Simulation summary

crystal; space group; theory; states at the Fermi level [per eV per atom]
rhombohedral Pt6Zn8Ga; R-3; r2SCAN; 0.36
cubic ZnMn2Se4; Fd-3m; r2SCAN; 0.39
rhombohedral FrNi(CO3)2; R-3; r²SCAN+U; 0.20
B11 TiAu; P4/nmm; r2SCAN; 0.51
cubic Pr3Rh4Pb13; Pm-3n; r2SCAN; 0.36
cubic DyRh3B; Pm-3m; r2SCAN; 0.61
orthorhombic RbRhNp2S4; Cmcm; r2SCAN; 0.38
orthorhombic Y2Pd5Ga3; Cmc2_1; r2SCAN; 0.40
monoclinic IrGa; C2/m; r2SCAN; 0.22
TiF; P3m1; r²SCAN+U+rVV10; 0.14
orthorhombic Pd2Pt5Si3; Cmc2_1; r2SCAN; 0.38
rhombohedral V5Co8; R-3m; r2SCAN; 0.75
orthorhombic Mg6RhAu5; Cmmm; r2SCAN; 0.31
ZrSbH; P-6m2; r2SCAN; 0.003
hexagonal Mg4Rh2AlSi; P-6m2; r2SCAN; 0.34
rhombohedral ZrNb2Fe9; R-3m; r2SCAN; 0.65